DFT results

Calculations on C11H13NO3S (P-1, #2) with r2SCAN+rVV10 yield an effective mass of holes at an angle of 13° to [1−10] of 5.5 m0, an effective mass of holes at an angle of 24° to [111] of 14 m0 and an effective mass of holes at an angle of 9° to [10−1] of 46 m0. With r2SCAN+rVV10, we obtain for RbKCa2As2 (P4mm, #99) a hole eff. mass (ab plane) of 3.9 m0 and a m_h* along c of 1.7 m0. With r2SCAN+rVV10, we obtain for NaBaSeF (P4/nmm, #129) a hole eff. mass (ab plane) of 1.1 m0 and a m_h* along c of 42 m0. Calculations on BaBeO2 (P3121, #152) with r2SCAN meta-GGA yield a hole eff. mass (ab plane) of 3.8 m0 and a m_h* along c of 6.0 m0. With r2SCAN+rVV10, we obtain for TlLaI (P-3m1, #164) a hole eff. mass (ab plane) of 0.50 m0 and a m_h* along c of 1.1 m0. With r2SCAN meta-GGA, we obtain for Fr3YF7 (Cm, #8) a hole effective mass along b of 1.6 m0 and a hole eff. mass (6° from ab-plane normal) of 12 m0. With r2SCAN+rVV10, we obtain for Cd2GeS4 (I-42m) a hole eff. mass (ab plane) of 1.2 m0 and a m_h* along c of 0.83 m0. With r2SCAN+rVV10, we obtain for KTlPu2Cl8 (P2/m, #10) a hole effective mass along b of 5.0 m0, a hole effective mass at 10° from the a axis of 8.5 m0 and a hole eff. mass (10° from ab-plane normal) of 38 m0. With r2SCAN meta-GGA, we obtain for Pb2O3 (R-3, #148) a hole eff. mass (ab plane) of 1.1 m0 and a m_h* along c of 2.8 m0. With r2SCAN+rVV10, we obtain for K2ThS3 (C2/m, #12) a hole effective mass at 3° from the a axis of 3.1 m0, a hole effective mass along b of 4.0 m0 and a hole eff. mass (3° from ab-plane normal) of 10 m0. Calculations on Pb2CuO2Cl2 (I4/mmm, #139) with r2SCAN+rVV10 yield a hole eff. mass (ab plane) of 0.47 m0. Calculations on K2Na3InCl6 (C2/m, #12) with r2SCAN+rVV10 yield a m* of holes at 14° from the c-axis of 1.0 m0, a m_h at 14° to the (100) plane normal of 2.6 m0 and a hole effective mass along b of 5.6 m0. Calculations on Na2TlSnBr6 (R3) with r2SCAN+rVV10 yield a hole eff. mass (ab plane) of 2.8 m0 and a m_h* along c of 4.5 m0. Calculations on KGaGe2F8 (P-1, #2) with r2SCAN+rVV10 yield a m* of holes at 7° from the c-axis of 1.0 m0, a m_h at 21° to the (100) plane normal of 5.4 m0 and a m_h* (20° from b) of 16 m0. Calculations on C9H11Cl3N6Pt (P21/m) with r2SCAN+rVV10 yield an effective mass of holes at an angle of 3° to [101] of 4.5 m0 and an effective mass of holes at an angle of 9° to [10−1] of 40 m0. With r2SCAN+rVV10, we obtain for BaLaAuTeSe2 (Cmcm) a m*_h,a of 0.26 m0, a m_h* along c of 1.1 m0 and a hole effective mass along b of 12 m0. Calculations on LaC2AtO6 (C2/c) with r2SCAN meta-GGA yield a hole effective mass along b of 3.3 m0, a hole effective mass at 2° from the a axis of 3.3 m0 and a hole eff. mass (2° from ab-plane normal) of 17 m0. With r2SCAN+rVV10, we obtain for DyPoBr (Pmmn, #59) a m*_h,a of 0.19 m0, a hole effective mass along b of 0.48 m0 and a m_h* along c of 7.7 m0. Calculations on CeSc2WO8 (Cmmm) with r2SCAN meta-GGA yield a m*_h,a of 0.53 m0, a m_h* along c of 2.2 m0 and a hole effective mass along b of 11 m0. With r2SCAN+rVV10, we obtain for LiTlNpBr5 (C2/c, #15) a m* of holes at 2° from the c-axis of 3.1 m0, a m_h at 2° to the (100) plane normal of 32 m0 and a hole effective mass along b of 46 m0. With r2SCAN+rVV10, we obtain for C6H10N2O2 (P-1, #2) an effective mass of holes at an angle of 11° to [1−1−1] of 1.5 m0, an effective mass of holes at an angle of 21° to [111] of 4.3 m0 and an effective mass of holes at an angle of 13° to [01−1] of 35 m0. With r2SCAN+rVV10, we obtain for C16H12AgClN2O4S (P-1) a hole eff. mass (18° from ab-plane normal) of 3.4 m0 and a hole effective mass at 15° from the a axis of 12 m0. With r2SCAN meta-GGA, we obtain for NaRu(PO4)2 (R-3, #148) a hole eff. mass (ab plane) of 4.5 m0 and a m_h* along c of 23 m0. Calculations on KAgHfSe2S (P21/m) with r2SCAN+rVV10 yield a hole effective mass along b of 0.28 m0, a hole effective mass along [101] of 1.3 m0 and an effective mass of holes at an angle of 15° to [10−1] of 9.4 m0. Calculations on Rb8Sb2Se (Immm, #71) with r2SCAN+rVV10 yield a hole effective mass along b of 2.4 m0, a m*_h,a of 2.4 m0 and a m_h* along c of 3.0 m0. With r2SCAN+rVV10, we obtain for In(TeO3)Br (P21/c, #14) a hole effective mass along b of 2.1 m0, a hole eff. mass (12° from ab-plane normal) of 2.9 m0 and a hole effective mass at 12° from the a axis of 20 m0. Calculations on SrVAsO6 (P-31c, #163) with r2SCAN meta-GGA yield a hole eff. mass (ab plane) of 5.6 m0 and a m_h* along c of 4.5 m0. Calculations on C14H15N3O3 (P-1) with r2SCAN+rVV10 yield an effective mass of holes at an angle of 15° to [111] of 1.6 m0 and an effective mass of holes at an angle of 8° to [1−11] of 3.6 m0. With r2SCAN+rVV10, we obtain for CsK2CaBr5 (Immm) a hole effective mass along b of 0.68 m0 and a m_h* along c of 22 m0. With r2SCAN+rVV10, we obtain for FrCuPaS3 (Cmcm, #63) a m*_h,a of 18 m0 and a m_h* along c of 48 m0. With r2SCAN meta-GGA, we obtain for CaHf15O31 (P1, #1) an effective mass of holes at an angle of 13° to [110] of 1.4 m0, an effective mass of holes at an angle of 13° to [1−10] of 6.3 m0 and a hole eff. mass (2° from ab-plane normal) of 13 m0. With r2SCAN meta-GGA, we obtain for RbNdCr2O8 (P-3m1, #164) a hole eff. mass (ab plane) of 3.0 m0 and a m_h* along c of 27 m0.